Calculations on AuCu3/InAlAs2(001) with DFT-r2SCAN yield a specific interface energy γi of 0.80 J/m^2.

With r2SCAN+rVV10, we obtain for In18.6Sn17.9O63.6 glass (remark: a learned potential made the glass) a dens. of 6.808 g/cm3, a Young's modulus of elasticity of 120.962 GPa, a mean cation coordination number of 5.755, a mean bond length ⟨d⟩ of 2.112 Å and a formation energy E_f of -1.771 eV/atom.

With DFT-r2SCAN, we obtain for BaMnNi3ZnGaGeAs [P4/nmm] a crystallographic density Dx of 6.96 g/cm3, a decomposition energy (negative if stable) of 46 meV/atom, an E_coh of 3.89 eV/atom and a N(EF) of 0.43 per eV per atom.

Calculations on triclinic Ge3(PO4)F3 [No. 1] with DFT-r2SCAN yield a powder d_eff of 0.75 pm/V, a largest nonlinear optical coefficient d with fundamental and second harmonic polarised in the same direction of 1.41 pm/V and a Miller's delta of 0.107 pm/V.

Calculations on triclinic RbSeBr3 [No. 1] with r2SCAN+rVV10 yield an E_form of -0.87 eV/atom.

Calculations on hexagonal K6MnTe4 [No. 186] with r2SCAN+rVV10 yield a single-axis rms displacement u_rms (K, 298 K) of 0.178 Å, a single-axis rms displacement u_rms (Mn, 298 K) of 0.138 Å and a single-axis rms displacement u_rms (Te, 298 K) of 0.149 Å.

Calculations on cubic K4HgNp3O12 [No. 229] with r2SCAN+U yield a mean Bader basin volume V_Bader of K of 18.4 Å^3, a mean Bader basin volume V_Bader of Hg of 17.9 Å^3, a mean Bader basin volume V_Bader of Np of 13.9 Å^3 and a mean Bader basin volume V_Bader of O of 14.9 Å^3.

With r2SCAN+rVV10, we obtain for monoclinic Y4PdTe2Se [No. 10] a second-order elastic constant C46 of 17.8 GPa.

With DFT-r2SCAN, we obtain for Rh4CuGe2 [R-3m] an absorption cross section per particle volume (C_abs/V) for a small sphere immersed in water, 400 to 700 nm of 18 μm²/μm³ and an absorption cross section per particle volume (C_abs/V) for a small sphere immersed in water, 700 to 1350 nm of 6.7 μm²/μm³.

With DFT-r2SCAN, we obtain for the (111) face of cubic Sc6Ni16Ge7 [No. 225] a γ_surf of 1.81 J/m^2.

Calculations on cubic Rb2NaNF6 [No. 225] with r2SCAN+rVV10 yield an E_form of -1.78 eV/atom.

Calculations on cubic CaIrAs [No. 198] with DFT-r2SCAN yield a NN Ir–As separation of 2.34 Å and a NN Ca–As separation of 3.13 Å.